Simulation summary

[r²SCAN] Rb2AgAu in Fm-3m, #225: unit cell volume = 575.8 Å³, number of atoms in the cell = 16, volume per atom = 35.99 Å³
[r2SCAN+U+rVV10] Rb4Mn3SnCl12 in Im-3m, #229: unit cell volume (40 atoms) = 1095 Å³